CrCuK₂Se₄ in Fddd, No. 70 by r2SCAN+rVV10 => energy above the ground-state hull 77 meV atom⁻¹, cohesive energy of the solid 3.41 eV atom⁻¹, DOS at the Fermi level 0.41 per eV per atom, band-structure Sommerfeld coefficient γ_band 7.68 mJ/(mol K²), calculated density 4.03 g cm⁻³
Fe8Co2Ga in C2/m by r2SCAN => energy above the ground-state hull 45 meV atom⁻¹, cohesive energy of the solid 4.60 eV atom⁻¹, DOS at the Fermi level 0.45 per eV per atom, band-structure Sommerfeld coefficient γ_band 11.7 mJ/(mol K²), calculated density 8.13 g cm⁻³
OsNb₃ in P4/mmm, No. 123 by PBEsol+DMFT => γ 4.924 mJ/(mol K²)
WCr₃Mn₂B₈ in C2, No. 5 by PBEsol+DMFT => γ 70.67 mJ/(mol K²)
Mn₁₃Ge₂ in P-1, No. 2 by r2SCAN => energy above the ground-state hull 51 meV atom⁻¹, cohesive energy of the solid 3.35 eV atom⁻¹, DOS at the Fermi level 0.52 per eV per atom, band-structure Sommerfeld coefficient γ_band 18.6 mJ/(mol K²), calculated density 6.43 g cm⁻³
GaCu₃Ti₂ in P2/m, No. 10 by PBEsol+DMFT => γ 26.502 mJ/(mol K²)
delta1-MoN, [1-100]–[11-20] shear strain: +1.5% by PBEsol+DMFT => γ 3.014 mJ/(mol K²)
Ir₉Y₂Sr in R-3m, No. 166 by r2SCAN => energy above the ground-state hull 23 meV atom⁻¹, cohesive energy of the solid 6.69 eV atom⁻¹, DOS at the Fermi level 0.92 per eV per atom, band-structure Sommerfeld coefficient γ_band 26.0 mJ/(mol K²), calculated density 15.51 g cm⁻³, energy of formation including the spin-orbit interaction -0.522 eV atom⁻¹
Ti₂Mn₂CoS₈ in C2/m, No. 12 by r2SCAN => energy above the ground-state hull 60 meV atom⁻¹, cohesive energy of the solid 4.48 eV atom⁻¹, DOS at the Fermi level 0.25 per eV per atom, band-structure Sommerfeld coefficient γ_band 7.7 mJ/(mol K²), calculated density 3.79 g cm⁻³
VRuIrGa in F-43m, at 3 GPa by PBEsol+DMFT => γ 19.444 mJ/(mol K²)
Ta₂O₅-HfO₂-SiO₂ glass (molar ratio 39.9:50.3:9.8) by r2SCAN+rVV10 (remark: a learned potential made the glass) => vibrational entropy at 300 K 2.42 k_B per atom, E_ZPE 72.4 meV atom⁻¹
TaPd5Au2 in I4/mmm by r2SCAN => energy above the ground-state hull 0.0 meV atom⁻¹, cohesive energy of the solid 4.75 eV atom⁻¹, DOS at the Fermi level 0.37 per eV per atom, band-structure Sommerfeld coefficient γ_band 7.04 mJ/(mol K²), calculated density 14.6 g cm⁻³, energy of formation including the spin-orbit interaction -0.339 eV atom⁻¹
ScHfAu6 in C2/m by r2SCAN => energy above the ground-state hull 58 meV atom⁻¹, cohesive energy of the solid 4.41 eV atom⁻¹, DOS at the Fermi level 0.39 per eV per atom, band-structure Sommerfeld coefficient γ_band 7.36 mJ/(mol K²), calculated density 16.19 g cm⁻³, energy of formation including the spin-orbit interaction -0.568 eV atom⁻¹
Ni₁₄FeMo in P4/mmm, No. 123 by r2SCAN => energy above the ground-state hull 43 meV atom⁻¹, cohesive energy of the solid 4.72 eV atom⁻¹, DOS at the Fermi level 1.11 per eV per atom, band-structure Sommerfeld coefficient γ_band 41.8 mJ/(mol K²), calculated density 9.28 g cm⁻³
PdCo₅Se₁₂ in C2/m, No. 12 by r2SCAN+rVV10 => energy above the ground-state hull 62 meV atom⁻¹, cohesive energy of the solid 3.73 eV atom⁻¹, DOS at the Fermi level 0.54 per eV per atom, band-structure Sommerfeld coefficient γ_band 23.0 mJ/(mol K²), calculated density 6.69 g cm⁻³
non-crystalline Mo₇₉Ge₂₁ by r2SCAN (remark: a learned potential made the glass; some cells are partly ordered) => DOS at the Fermi level 0.68 per eV per atom, unrenormalised electronic heat capacity coefficient 1.9 ×10⁻⁴ k_B/K per atom
Y₆P₃Se₂S in C2/m, No. 12 by r2SCAN => energy above the ground-state hull 4 meV atom⁻¹, cohesive energy of the solid 5.65 eV atom⁻¹, DOS at the Fermi level 0.33 per eV per atom, band-structure Sommerfeld coefficient γ_band 9.2 mJ/(mol K²), calculated density 4.91 g cm⁻³
FeMoSb in F-43m, No. 216 by r2SCAN => energy above the ground-state hull 229 meV atom⁻¹, cohesive energy of the solid 4.05 eV atom⁻¹, DOS at the Fermi level 0.77 per eV per atom, band-structure Sommerfeld coefficient γ_band 5.43 mJ/(mol K²), calculated density 9.05 g cm⁻³, energy of formation including the spin-orbit interaction 0.232 eV atom⁻¹
InBaP in Pnma, No. 62 by r2SCAN+rVV10 => vibrational entropy at 50 K 18.3 J/(mol K), vibrational entropy at 100 K 48.6 J/(mol K), vibrational entropy at 200 K 91.8 J/(mol K), vibrational entropy at 298 K 119.7 J/(mol K), vibrational entropy at 600 K 171.0 J/(mol K), vibrational entropy at 1000 K 208.8 J/(mol K)
Pd₃W in Fmmm, No. 69 by PBEsol+DMFT => γ 7.260 mJ/(mol K²)
TiNa₃Cl₆ in P2₁/c, No. 14 by r2SCAN+U => vibrational entropy at 50 K 48 J/(mol K), vibrational entropy at 100 K 136 J/(mol K), vibrational entropy at 200 K 273 J/(mol K), vibrational entropy at 298 K 365 J/(mol K), vibrational entropy at 600 K 534 J/(mol K), vibrational entropy at 1000 K 660 J/(mol K)
Ce₂BaO₄ in Pnma, No. 62 by r2SCAN+U => heat capacity at 50 K and constant volume 39.2 J/(mol K), heat capacity at 100 K and constant volume 86.8 J/(mol K), heat capacity at 200 K and constant volume 136.5 J/(mol K), heat capacity at 298 K and constant volume 154.7 J/(mol K), heat capacity at 600 K and constant volume 169.4 J/(mol K), heat capacity at 1000 K and constant volume 172.9 J/(mol K)
Al₄AgPd₃Sr₂ in P-4m2, No. 115 by r2SCAN => energy above the ground-state hull 62 meV atom⁻¹, cohesive energy of the solid 3.94 eV atom⁻¹, DOS at the Fermi level 0.52 per eV per atom, band-structure Sommerfeld coefficient γ_band 12.3 mJ/(mol K²), calculated density 5.75 g cm⁻³
CoRh₅ in P4/mmm, No. 123, uniaxial strain ε = -2% along [001] by PBEsol+DMFT => γ 38.412 mJ/(mol K²)